Computed values

With r2SCAN, we obtain for LiNb5O8 (P21/c) a volume of the conventional unit cell (Z = 4) of 749.8 Å³. Calculations on Rb3TlSi2Se6 (P1) with r2SCAN yield a volume of the conventional unit cell (Z = 1) of 397.8 Å³ and a volume per atom of 33.15 Å³. With HISS, we obtain for Sc$_3$Ag$_3$VSe$_8$ (R$\bar{3}$m, No. 166) (remark: doubtful) a volume of the conventional unit cell (hexagonal axes, 45 atoms) of 1026 Å³. With revPBE, we obtain for NaLiSe2 (P3m1) a volume of the conventional unit cell (8 atoms) of 196.3 Å³. Calculations on NbVF6 (Fm-3m) with r2SCAN+U yield a volume of the conventional unit cell of 526.1 Å³, a number of atoms in the cell of 32 and a volume per atom of 16.44 Å³. With r2SCAN+rVV10, we obtain for As$_2$TeSe$_2$ (P2$_1$/c, No. 14) a volume of the conventional unit cell (20 atoms) of 552.8 Å³. With LDA, we obtain for Ba$_2$BiSbO$_6$ (R$\bar{3}$, No. 148) a volume of the conventional unit cell (hexagonal axes, Z = 3) of 453.0 Å³ and a volume per atom of 15.10 Å³. Calculations on Ag$_2$Mn$_3$O$_8$ (R3m, No. 160) with r2SCAN+U yield a volume of the conventional unit cell (hexagonal axes, 39 atoms) of 469.6 Å³. Calculations on V$_2$CH (R$\bar{3}$m, No. 166) with PBE yield a volume of the conventional unit cell (hexagonal axes) of 101.6 Å³ and a number of atoms in the cell of 12. Calculations on KZnP (P2$_1$3, No. 198) with r2SCAN yield a volume of the conventional unit cell of 286.1 Å³ and a number of formula units Z of 4. Calculations on CoTe (cobalt(II) telluride) (Cmcm, No. 63) with PBEsol yield a volume of the conventional unit cell of 133.7 Å³, a number of atoms in the cell of 8 and a volume per atom of 16.71 Å³. With PET-OMat-S (machine-learned potential), we obtain for NbRhAl$_2$ (Cmmm, No. 65) a volume of the conventional unit cell (Z = 2) of 121.8 Å³ and a volume per atom of 15.22 Å³. Calculations on Hg$_2$SnGeAs$_4$ (I$\bar{4}$2m, No. 121) with HSE06 yield a volume of the conventional unit cell (16 atoms) of 430.6 Å³ and a volume per atom of 26.91 Å³. Calculations on MgZnO$_2$ (Pm, No. 6) with MACE-MPA-0+D3(BJ) (machine-learned potential) yield a volume of the conventional unit cell of 191.7 Å³ and a number of atoms in the cell of 16. Calculations on AgSn (P4mm, No. 99) with PET-MAD-S 1.6 (machine-learned potential) yield a volume of the conventional unit cell of 130.8 Å³ and a number of formula units Z of 3. With r2SCAN, we obtain for AuCu$_2$Zn (Pmmm, No. 47) a volume of the conventional unit cell (Z = 1) of 54.17 Å³. With PBE, we obtain for SrCrO$_2$ (P4/mmm, No. 123) a volume of the conventional unit cell of 54.98 Å³ and a number of formula units Z of 1. Calculations on LiP (lithium monophosphide) (Pna2$_1$, No. 33) with r2SCAN yield a volume of the conventional unit cell (Z = 8) of 257.0 Å³ and a volume per atom of 16.06 Å³. With r2SCAN+rVV10, we obtain for Rb$_2$CaGeI$_6$ (Fm$\bar{3}$m, No. 225) a volume of the conventional unit cell (40 atoms) of 1721 Å³ and a volume per atom of 43.02 Å³. With PBEsol, we obtain for Pb$_2$BiBr (R$\bar{3}$m, No. 166) a volume of the conventional unit cell (hexagonal axes) of 400.0 Å³ and a number of formula units Z of 3. Calculations on MgZn$_6$O$_7$ (C2/m, No. 12) with MACE-MPA-0+D3(BJ) (machine-learned potential) yield a volume of the conventional unit cell of 276.5 Å³ and a number of formula units Z of 2. Calculations on Y2AsBr3 (P4/mmm, no. 123) with MACE-MPA-0 (machine-learned potential) yield a volume of the conventional unit cell (Z = 1) of 188.0 Å³. With PBEsol, we obtain for Hg$_2$MgZn$_7$Se$_2$Te$_8$ (Cm, No. 8) a volume of the conventional unit cell of 1139 Å³, a number of atoms in the cell of 40 and a volume per atom of 28.48 Å³. With HSE06, we obtain for ScIn$_2$Ga$_2$N$_5$ (R3m, No. 160) a volume of the conventional unit cell (hexagonal axes) of 409.1 Å³ and a number of atoms in the cell of 30. Calculations on GeW$_9$O$_{30}$ (P$\bar{1}$, No. 2) with r2SCAN+U yield a volume of the conventional unit cell (Z = 2) of 1061 Å³ and a volume per atom of 13.26 Å³. Calculations on TaNbSi$_2$N$_6$ (Pmc2$_1$, No. 26) with r2SCAN yield a volume of the conventional unit cell of 233.4 Å³ and a number of formula units Z of 2. With HSE06, we obtain for wurtzite zinc oxide (P6$_3$mc, No. 186) a volume of the conventional unit cell of 47.77 Å³, a number of atoms in the cell of 4 and a volume per atom of 11.94 Å³. With MACE-MPA-0 (machine-learned potential), we obtain for Na$_3$Ca$_3$P$_2$Sb (P$\bar{6}$2m, No. 189) a volume of the conventional unit cell of 224.0 Å³ and a number of atoms in the cell of 9. Calculations on Au$_4$Zn$_3$ (I4/mmm, No. 139) with PBEsol yield a volume of the conventional unit cell of 221.3 Å³ and a number of formula units Z of 2. With r2SCAN, we obtain for Ti$_2$Ru$_3$In (P4/mmm, No. 123) a volume of the conventional unit cell (Z = 1) of 90.49 Å³. Calculations on CrNiB3 (Cmcm) with r2SCAN yield a volume of the conventional unit cell (20 atoms) of 156.4 Å³. Calculations on Mo$_3$C$_2$ (P6$_3$/mmc, No. 194) with r2SCAN yield a volume of the conventional unit cell (10 atoms) of 121.9 Å³ and a volume per atom of 12.19 Å³.